DFT results

r²SCAN+rVV10 run on BNTe3 (space group P321) finished: D_calc = 5.47 g/cc, energy relative to competing phases = 65 meV atom⁻¹, cohesive energy of the solid = 4.22 eV atom⁻¹